Compound	Space group	Method	Remark	Result
HgMnZn3Zr	R3m	r²SCAN	doubtful	volume of the conventional unit cell (hexagonal axes) 301.9 Å³; number of formula units Z 3; volume per atom 16.77 Å³
As2BeCs2K2	R-3m	r²SCAN	-	volume of the unit cell (hexagonal axes) 824.0 Å³; number of formula units Z 3
Mg2CdZnTe4	P3m1	PET-OMat-S (machine-learned potential)	-	cell volume 270.1 Å³; number of atoms in the cell 8
lanthanum orthoantimonate	C2/c	r²SCAN+D4	-	volume of the conventional unit cell (24 atoms) 332.3 Å³
Bi16Cu4Li6Mg5Ni14	R-3m	r²SCAN	-	volume of the unit cell (hexagonal axes) 2649 Å³; number of formula units Z 3
OSc3Si	P4/mbm	GGA-PBEsol	-	volume of the unit cell (Z = 2) 156.3 Å³
FeGaIrPt	F-43m	TM	-	volume of the conventional unit cell 221.1 Å³; number of formula units Z 4; volume per atom 13.82 Å³
niobium dioxyfluoride	Pma2	r²SCAN+D4	-	unit cell volume 119.7 Å³; number of formula units Z 2
GeTi6	P-6m2	r²SCAN	-	cell volume V (21 atoms) 347.6 Å³
CsFe2F7	Immm	r²SCAN+U	-	unit-cell volume 657.2 Å³; number of atoms in the cell 40; volume per atom 16.43 Å³
NiAs-type scandium monotelluride	P63/mmc	GGA-PBE	-	unit cell volume (4 atoms) 102.5 Å³; volume per atom 25.63 Å³
AsBaHMg	P3m1	r²SCAN	-	unit cell volume 90.06 Å³; number of atoms in the cell 4
PdSc3	Immm	r²SCAN	-	cell volume V 168.8 Å³; number of formula units Z 2; volume per atom 21.10 Å³
AgF6K2Ru	Fm-3m	GGA-PBEsol	-	cell volume (Z = 4) 639.8 Å³; volume per atom 16.00 Å³
Ta2NbO8	C2/m	r²SCANh	-	unit cell volume 581.2 Å³; number of atoms in the cell 44
MgS	P3m1	PET-OMat-S+D3(BJ) (machine-learned potential)	-	unit cell volume (20 atoms) 444.9 Å³; volume per atom 22.25 Å³
SrScPt2Ga2	P-3m1	HSEsol	-	cell volume 121.0 Å³; number of formula units Z 1; volume per atom 20.16 Å³
La5Ni2Si3	P21/m	r²SCAN	-	unit cell volume (Z = 4) 988.4 Å³; volume per atom 24.71 Å³
BiGeIn	Pnma	MACE-MPA-0 (machine-learned potential)	-	cell volume V 319.9 Å³; number of atoms in the cell 12; volume per atom 26.66 Å³
Cl5CrTl2	P4/mmm	r²SCAN+U+rVV10	-	unit cell volume (Z = 1) 222.2 Å³
AuPS2	Cm	r²SCAN+D3(BJ)	-	volume of the unit cell 173.1 Å³; number of formula units Z 2
In2K2O2STe	Pmm2	SevenNet-0 (machine-learned potential)	-	unit cell volume 220.2 Å³; number of atoms in the cell 8; volume per atom 27.53 Å³
gallium(II) sulfide	R-3m	rev-vdW-DF2	-	volume of the conventional unit cell (hexagonal axes) 262.1 Å³; number of atoms in the cell 12
AlGa2P2Sb	P3m1	GGA-PBEsol	-	conventional cell volume (6 atoms) 137.2 Å³
NaNd4Fe10As10	I4/m	GGA-PBE	-	volume of the unit cell 832.0 Å³; number of atoms in the cell 50
gamma-CuTi-type AgZr	-	MEAM (force field)	-	cell volume 79.85 Å³; number of formula units Z 2; volume per atom 19.96 Å³
yttrium monophosphide	Fm-3m	GGA-PBEsol	-	unit cell volume (Z = 4) 175.9 Å³; volume per atom 21.99 Å³
BiCl6Cs2Li	Fm-3m	GGA-PBEsol	-	cell volume 1155 Å³; number of formula units Z 4
Co5Ge3La	Pnma	r²SCAN	-	unit cell volume 533.9 Å³; number of atoms in the cell 36
cubic perovskite O3SrV	-	GGA-PBE	-	cell volume (5 atoms) 57.52 Å³
Rh7Zn	Fm-3m	HSE	-	volume of the conventional unit cell (Z = 4) 431.4 Å³
Cs2Se4Sn2Sr	C2/m	GGA-PBEsol	-	unit-cell volume 610.0 Å³; number of formula units Z 2